Computed values

RaAgBr3 [C2/m] was studied in r2SCAN+rVV10, where its theoretical smallest direct gap including spin–orbit coupling (SOC) equals 3.03 eV. GaSc4S3 [I4/mmm] was studied in DFT (r2SCAN), where its bulk resistivity times mean free path along the axis where the product is largest equals 28.3 ×10⁻¹⁶ Ω m². NiNa2Cl5 [P21/m] was studied in hybrid DFT (HSE06), where its theoretical energy gap equals 1.54 eV. GaPdTb [Pnma] was studied in DFT (r2SCAN), where its density of states at the Fermi energy equals 0.55 per eV per atom.